First-principles data

Within r²SCAN, GaNb2Zr [Cmcm, #63] is found to have a volume of 18.7 Å³ per atom.